Calculated properties

formula; symmetry; system; functional; result; measured
orthorhombic CaLa3O4Se3; Amm2; -; r²SCAN; "σ_abs/V for a small spherical nanoparticle in water at λ = 400–700 nm 21 μm²/μm³; σ_abs/V for a small spherical nanoparticle in water at λ = 700–1350 nm 1.9 μm²/μm³"; -
rhombohedral Zr2NTe; R3m; (0001)-oriented surface; r²SCAN; surface energy γ 0.62 J/m²; -
trigonal BaMgO2; P3_121; -; r²SCAN; "energy above the hull (EAH) 55 meV per atom; atomisation energy per atom 5.17 eV atom⁻¹; mass per unit volume 4.74 g/cm3"; -
monoclinic MgZn5S4Se2; Cm; indium substituting for zinc (site 4 of 5), 1-in-10 replacement; PBEsol; "calculated width of the largest electronic gap close to EF 1.389 eV; calculated highest occupied to lowest unoccupied eigenvalue gap 0.000 eV"; -
AgCu2PdF8; C2/m; -; r2SCAN+U; spin polarization P of the electric current 4 %; -
Zr2MnOs3; R-3m; -; r²SCAN; "magnetization 0.27 T; spin polarization at EF 5 %"; -
triclinic TlVI4; P-1; -; r2SCAN+U+rVV10; "absolute difference between majority- and minority-spin VBM energies 0.06 eV; width of the fully spin-polarized energy window above the CBM 1.70 eV"; -
α-PbO2-type germania; Pbcn; (001) biaxial strain, ε = +1.5%; r²SCAN; static dielectric constant 14.1; unstrained GeO2 (phase not stated): static permittivity = 7.44 (in the basal plane, 298 K, infrared)
Ag2ZnSiTe4; I-4; P on Si's site, in the growth that favours it most; r2SCAN+rVV10 with HSE06 band edges; formation energy with the Fermi level at midgap 1.36 eV; -
orthorhombic Y2Mo3O12; Pbcn; -; r²SCAN; "c-axis hole effective mass 8.2 m₀; hole effective mass along b 10 m₀; a-axis hole effective mass 17 m₀"; -
trigonal KNaCmF6; P-3; -; r²SCAN; ΔEf -3.32 eV atom⁻¹; -
orthorhombic H5BNCl; Cmc2_1; -; DD-r2SCANH; DD-r²SCANH direct–fundamental gap difference Eg,dir − Eg 0.19 eV; -